Calculations on MgMnPt2 (space group Cmmm) with r2SCAN yield a volume of the unit cell of 122.0 Å³ and a number of formula units Z of 2. With MACE-MPA-0 (machine-learned potential), we obtain for TaNbP2 (space group Pmm2) a cell volume V of 61.99 Å³ and a number of formula units Z of 1. Calculations on SnGe12C3 (space group Pm) with PET-OMat-S (machine-learned potential) yield a cell volume of 312.8 Å³ and a number of formula units Z of 1. Calculations on MgLaPt2P2 (space group P-3m1) with HSE06 yield a conventional cell volume (6 atoms) of 111.9 Å³ and a volume per atom of 18.64 Å³. Calculations on PdLi3 (space group Pm-3m) with PBE yield a cell volume of 59.23 Å³, a number of atoms in the cell of 4 and a volume per atom of 14.81 Å³. Calculations on Ti3Co2Ga (space group P4/mmm) with LDA yield a unit cell volume (Z = 1) of 78.61 Å³ and a volume per atom of 13.10 Å³. With r2SCAN, we obtain for In2NP (space group R3m) a volume of the unit cell (hexagonal axes, Z = 3) of 244.6 Å³. Calculations on Pb2ZrTaO6 (space group P4/mmm) with PBEsol yield a cell volume V of 137.1 Å³ and a number of atoms in the cell of 10. Calculations on LiCaHSiO4 (space group P21) with PBEsol yield a unit cell volume (16 atoms) of 170.8 Å³ and a volume per atom of 10.67 Å³. With PET-OMat-S (machine-learned potential), we obtain for MgRhNiIn (space group F-43m) a unit-cell volume (16 atoms) of 247.4 Å³. With r2SCAN+rVV10, we obtain for InAgCu2Sn8 (space group I4/mmm) a cell volume (Z = 2) of 591.8 Å³. With EAM (force field), we obtain for Mg2NiCu3 (space group R-3m) a unit cell volume (hexagonal axes) of 272.0 Å³ and a number of atoms in the cell of 18. Calculations on gallium antimonide with optB86b-vdW yield a volume of the unit cell (Z = 4) of 234.2 Å³. With r2SCAN+SOC, we obtain for Ag9Cu (space group Pmmm) a cell volume V of 167.4 Å³ and a number of atoms in the cell of 10. Calculations on Ni4InSn2Sb (space group I4/mmm) with LDA yield a cell volume V (Z = 2) of 268.6 Å³. With PET-MAD-S 1.6 (machine-learned potential), we obtain for KAgPtF6 (space group P312) a cell volume of 161.8 Å³, a number of atoms in the cell of 9 and a volume per atom of 17.97 Å³. With optB86b-vdW, we obtain for tetragonal bismuth oxyiodide a unit cell volume (6 atoms) of 148.1 Å³ and a volume per atom of 24.69 Å³. With PBEsol, we obtain for ordered NaCdP0.5Sb0.5 (space group Cm) a volume of the unit cell of 290.9 Å³ and a number of atoms in the cell of 12. With PBE, we obtain for Mg(CN)2 (space group P-43m) a unit-cell volume of 242.2 Å³, a number of atoms in the cell of 10 and a volume per atom of 24.22 Å³. With r2SCAN+rVV10, we obtain for Sc(OH)Br2·5H2O (space group P-1) a cell volume V of 450.0 Å³ and a number of formula units Z of 2. With BEEF-vdW, we obtain for Hf3TiC4 (space group I4/mmm) a unit cell volume of 192.5 Å³ and a number of formula units Z of 2. With vdW-DF3-opt1, we obtain for perovskite potassium tantalate a volume of the unit cell (5 atoms) of 63.65 Å³ and a volume per atom of 12.73 Å³. With MACE-MPA-0 (machine-learned potential), we obtain for tetragonal Tl-2201 a conventional cell volume (22 atoms) of 367.8 Å³ and a volume per atom of 16.72 Å³. Calculations on Ge4Bi3SbTe10 (space group Pm) with PBE yield a conventional cell volume (18 atoms) of 607.2 Å³ and a volume per atom of 33.73 Å³. Calculations on Zr2Al (space group Fddd) with PBE yield a volume of the conventional unit cell (24 atoms) of 494.9 Å³ and a volume per atom of 20.62 Å³. Calculations on Cu2Ti5O12 (space group P2_1/c) with r2SCAN+U+rVV10 yield a volume of the conventional unit cell of 387.6 Å³, a number of formula units Z of 2 and a volume per atom of 10.20 Å³. Calculations on CsCl-type iron monoaluminide with LDA yield a volume of the unit cell of 22.20 Å³, a number of atoms in the cell of 2 and a volume per atom of 11.10 Å³. Calculations on AgCuCdSiSe4 (space group I-4) with r2SCAN yield a volume of the unit cell (16 atoms) of 383.2 Å³. Calculations on LaAu2Sn2 (space group I4/mmm) with PBEsol yield a unit cell volume (Z = 2) of 239.4 Å³. With PBE, we obtain for TiIn (space group P4/mmm) a cell volume (Z = 1) of 38.54 Å³. With SevenNet-0 (machine-learned potential), we obtain for MgPd6Au (space group P4/mmm) a volume of the unit cell of 128.2 Å³ and a number of formula units Z of 1. Calculations on Y3Sc2In3 (space group Immm) with r2SCAN yield a cell volume of 419.4 Å³ and a number of formula units Z of 2.